Calculated properties

quaternary Heusler CrFeCoGe [F-43m] by PBEsol+SOC (remark: another spin order may be lower) -> total spin moment 3.0 μB/formula unit
HgCr2Se4 [Fd-3m] by PBE -> total spin moment 6.00 μB/formula unit
NiMoO4 [Cmcm] by r2SCAN (remark: other calculations of this phase find no net moment) -> total spin moment 2.00 μB/formula unit
EuSn2P2 [P-3m1] by r2SCAN (remark: the magnetic order is undecided) -> total spin moment 0.00 μB/formula unit
Lu6WO12 [R-3] by r2SCAN -> total spin moment 0.00 μB/formula unit
CoCuC8N12 [Cmmm] by LDA+U (remark: not the ground state; doubtful) -> total spin moment 4.00 μB/formula unit
ZrTiFe7 [Cm] by PBEsol (remark: another spin order may be lower) -> total spin moment 11.60 μB/formula unit
Na2FeRuO6 [R-3] by r2SCAN (remark: doubtful; another spin order may be lower) -> total spin moment 1.58 μB/formula unit
W2MoMn3B4 [Amm2] by r2SCAN -> total spin moment 0.00 μB/formula unit
CdLa2MnO6 [R-3] by HISS (remark: another spin order may be lower) -> total spin moment 3.0 μB/formula unit
BaCuInF7 [C2/c] by r2SCAN+U (remark: the magnetic order is undecided) -> total spin moment 1.0 μB/formula unit
GdSi [Pnma] by vdW-DF3-opt2 (remark: in its own antiferromagnetic order) -> total spin moment 0.00 μB/formula unit
IrPTe [P213] by HSE06 -> total spin moment 0.00 μB/formula unit
Nb2NF7 [C2/m] by r2SCAN+D4 -> total spin moment 0.00 μB/formula unit
PaZr2 [P6/mmm] by r2SCAN+rVV10 (remark: the magnetic order is undecided) -> total spin moment 0.00 μB/formula unit
LiInSe2 [P-4m2] by r2SCAN -> total spin moment 0.00 μB/formula unit
TaO2I [Cmcm] by r2SCAN+rVV10 -> total spin moment 0.00 μB/formula unit
Ca2FeSbO6 [P4/mmm] by LAK (remark: another spin order may be lower) -> total spin moment 4.85 μB/formula unit
Th2GeC [R-3m] by r2SCAN+rVV10 -> total spin moment 0.00 μB/formula unit
MnFe3N [P4/mmm] by PW91 -> total spin moment 9.25 μB/formula unit
FeCoPd [I4mm] by LDA (remark: another spin order may be lower) -> total spin moment 4.79 μB/formula unit
AgInO(AsO4) [C2/m] by r2SCAN+rVV10 -> total spin moment 0.00 μB/formula unit
KNO3 [Pmmn] by r2SCAN+rVV10 -> total spin moment 0.00 μB/formula unit
Ca3Pt2In [Fd-3m] by r2SCAN -> total spin moment 0.46 μB/formula unit
LuOAt [P21/m] by r2SCAN+D4 -> total spin moment 0.00 μB/formula unit
K3Be2ZnAs3 [P-62m] by r2SCAN+rVV10 -> total spin moment 0.00 μB/formula unit
LiIrF6 [R-3] by r2SCAN -> total spin moment 0.00 μB/formula unit
Li2Ni3SiO6 [C2/m] by r2SCAN -> total spin moment 0.00 μB/formula unit
MnIn [P6/mmm] by HISS (remark: another spin order may be lower) -> total spin moment 4.23 μB/formula unit
PbLuO2Cl [P21/m] by r2SCAN -> total spin moment 0.00 μB/formula unit
Sc4Mn4Si3Ge [Pm] by HSE06 (remark: another spin order may be lower) -> total spin moment 15.03 μB/formula unit
Hf2Ir2SnTe [I-42d] by PBE -> total spin moment 0.00 μB/formula unit